Calculations on triclinic C11H10ClNO2S (#2) with r2SCAN+rVV10 yield a mean Bader charge (C) of 0.23 e, a mean Bader charge (H) of 0.09 e, a mean Bader charge (O) of -1.19 e, a mean Bader charge (N) of -1.27 e, a mean Bader charge (S) of 0.52 e and a mean Bader charge (Cl) of -0.30 e.

With DD-RSH-CAM, we obtain for a substitutional As impurity at the N site (As_N) in hexagonal boron nitride (remark: further charges may be stable) a transition level below conduction band (+2/+1) of 5.87 eV, a transition level above valence band (+1/0) of 1.21 eV, a transition level below conduction band (+1/0) of 5.52 eV, a transition level above valence band (0/-1) of 5.80 eV and a transition level below conduction band (0/-1) of 0.93 eV.

With r2SCAN, we obtain for cubic AgTi4S8 (#216) a wavelength (dip in reflectance) of 420 nm and a reflectance (dip in reflectance) of 26 %.

With r2SCAN+U, we obtain for monoclinic Rb4AcNp3O12 (#12) a largest spin moment within a sphere of 1.67 μB.

With rVV10, we obtain for C14H8Se2 (Pbca) (at 2 GPa) a hole mass (harmonic mean over directions) of 1.154 m_e.

With r2SCAN + SOC, we obtain for electrons in orthorhombic BiMgO3 (#62) (remark: The undoped crystal's own electrons and holes change the coefficient by 10 μV/K or more up to 10²¹ per cm³ at 300 K, up to 10²¹ at 600 K and up to 10²¹ at 900 K, and the second set's often at heavier doping and lower temperature too. Those values, of which some even have their sign reversed, hang on the overlap, and on giving electrons and holes the same relaxation time. r2SCAN can close a real gap. HSE06 gives these bands no gap) a Seebeck coefficient at 600 K (doping 1e+18 per cm³) of 0 μV/K, a Seebeck coefficient at 600 K (doping 1e+19 per cm³) of -1 μV/K, a Seebeck coefficient at 600 K (doping 1e+20 per cm³) of -3 μV/K and a Seebeck coefficient at 600 K (doping 1e+21 per cm³) of -21 μV/K.

With r2SCAN, we obtain for cubic LiAlC (#216) (temperature: 300, carriers: electrons, doping: 19) a polar phonon's effective energy of 92 meV and a longitudinal modulus, as AMSET was given it of 337 GPa.

With r2SCAN, we obtain for orthorhombic TaWTcC2N (#38) a bulk modulus of 382 GPa.

Calculations on the Sr–La complex (Sr_Zr–La_Zr) in monoclinic zirconium oxide (#14) with HSE06 (remark: the host may rearrange around La_Zr–Sr_Zr(0); the host may rearrange around Sr_Zr(0)) yield a binding energy (positive if they attract) (La_Zr(0) + Sr_Zr(0) → La_Zr–Sr_Zr(0)) of 0.80 eV.

Calculations on rhombohedral tribarium diarsenate (Ba3(AsO4)2) (#166) with HSE06 yield a theoretical least direct gap of 6.57 eV.

With r2SCAN, we obtain for rhombohedral ZnIrF6 (#148) a depth of absorption at 30.4 nm by TDDFT of 12.7 nm, a depth of absorption at 58.4 nm by TDDFT of 9.6 nm, a reflectance at 30.4 nm by TDDFT of 1.18 % and a reflectance at 58.4 nm by TDDFT of 5.3 %.

Calculations on tetragonal YBi2O4I (#123) with r2SCAN yield a hole mass (in the ab plane) of 0.51 m_e.

Calculations on a sheet of hexagonal tantalum(IV) selenide (TaSe2) (#187) (3 ML) with rVV10 yield a cleavage energy of 0.48 J/m2.

Calculations on monoclinic CuAs2O6 (#12) with HSE06 yield a theoretical least direct gap of 3.69 eV.

With r2SCAN, we obtain for monoclinic TiNb6Mo3 (#11) a states at the Fermi level per eV per atom of its element (Ti 3d) of 1.39, a states at the Fermi level per eV per atom of its element (Nb 4d) of 0.76 and a states at the Fermi level per eV per atom of its element (Mo 4d) of 0.62.

Calculations on monoclinic CuBi3O6 (#10) with PBEsol yield a lowest optical phonon at the zone centre (negative if imaginary) of 54.34 cm⁻¹.

Calculations on monoclinic C7H5ClO3 (#14) with r2SCAN+rVV10 yield a mean Bader charge (C) of 0.33 e, a mean Bader charge (H) of 0.32 e, a mean Bader charge (O) of -1.23 e and a mean Bader charge (Cl) of -0.23 e.

Calculations on the (102) surface of BaNi2Si2 (I4/mmm) (no spin) with r2SCAN yield a surface energy of 0.99 J/m2.

Calculations on BaCaAl4O8 (Imm2) with r2SCAN (remark: signs depend on the cell's orientation) yield a Pockels coefficient (r51) of -0.91 pm/V, a Pockels coefficient (r13) of -0.51 pm/V, a Pockels coefficient (r42) of -0.45 pm/V, a Pockels coefficient (r33) of -0.37 pm/V and a Pockels coefficient (r23) of -0.18 pm/V.

Calculations on monoclinic ScGaAl2N4 (#6) (biaxially strained by -0.5% in the (100) plane) with r2SCAN yield a theoretical smallest direct gap of 3.703 eV.

With r2SCAN+rVV10 with HSE06 band edges, we obtain for R-3m SmSI(0001) on P42/mnm TiO2(101) (remark: 4f levels left out) a valence offset (film less substrate) of 0.768 eV and a conduction offset (film less substrate) of 0.570 eV.

Calculations on tetragonal Li2CaCeF8 (#82) with r2SCAN yield an elastic constant (C16) of 10.7 GPa.

Calculations on K0.5Na0.5Ta0.25Nb0.75O3/LaGaO3 on K0.5Na0.5Ta0.25Nb0.75O3(001) with a dielectric-dependent hybrid + SOC yield a hole barrier from the first layer into the second of 0.048 eV, a theoretical first layer's gap of 3.202 eV and a theoretical second layer's gap of 5.649 eV.

Calculations on tetragonal Sc6AgGa2 (#136) with r2SCAN yield an electrons outside the atoms per formula unit of 0.24.